Simulation summary

At the the study of adsorption in HSE06+D4 (starting from r2SCAN's structures) level, the (0 2 3) facet of Pd<sub>5</sub>Ge [C2/m, monoclinic] (slab: large) shows an E<sub>ads</sub>(S) from HSE06+D4 of -1.811 eV.